Calculated properties

When ordered Ba₁.₅Sr₀.₅ZnIrO₆ in #224 is calculated with HSE06 hybrid DFT, the calculated energy gap is 1.74 eV. When Ag5F4Br in I4/m is calculated with PET-MAD-S 1.6 (machine-learned potential), the softest optical mode frequency at q = 0 (negative if unstable) is -41.02 cm⁻¹. We ran MACE-MPA-0 (machine-learned potential) on Rb₂AuCuTe₂ in #187 and found that its Voigt–Reuss–Hill shear modulus is 15.64 GPa, its polycrystalline Young's modulus (Hill) is 39.34 GPa, its elastic constant C11 is 76.28 GPa, its elastic constant C12 is 34.81 GPa, its elastic constant C13 is 7.55 GPa and its elastic constant C33 is 29.90 GPa. When La₂SnO₅ in #62 is calculated with r2SCAN+rVV10, the magnetic moment is 0.00 μB per atom. We ran r2SCAN meta-GGA on SrAu₆Si in #166 and found that its stiffness matrix element C11 is 151 GPa, its stiffness matrix element C12 is 87.2 GPa, its stiffness matrix element C13 is 75.4 GPa, its stiffness matrix element C33 is 112 GPa, its stiffness matrix element C44 is 0.5 GPa and its stiffness matrix element C14 is -1.9 GPa. We ran mTASK on Li₅NBr₂ in #71 (+3% biaxial strain in the (001) plane, other dimensions held) and found that its calculated direct gap Eg,dir is 4.827 eV. When a-Si₀.₀₉Se₀.₉₁ is calculated with r2SCAN+rVV10 (remark: a learned potential made the glass), the average Born effective charge of Se is -0.23 e and the average Born effective charge of Si is 2.33 e. When SrCa₂Zn₄ in #71 is calculated with r2SCAN meta-GGA, the mean atomic volume is 25.8 Å³/atom. When a (100)-oriented MgLaSn surface in #129 (18.4 Å film) is calculated with HISS, the electronic density of states near the Fermi level (within about 0.2 eV) is 0.617 states/eV per atom. We ran r2SCAN meta-GGA on a (110)-oriented YFe₄Pt₂ surface in #136 and found that its surface energy per unit area is 1.78 J m⁻². We ran r2SCAN meta-GGA on Sc₂RuIn in #123 and found that its stiffness matrix element C11 is 205 GPa, its stiffness matrix element C12 is 52.1 GPa, its stiffness matrix element C13 is 78.3 GPa, its stiffness matrix element C33 is 110 GPa, its stiffness matrix element C44 is 68.4 GPa and its stiffness matrix element C66 is 56.4 GPa. When Sr₂CoO₃ in #71 is calculated with r2SCAN meta-GGA, the mean atomic volume is 14.4 Å³/atom.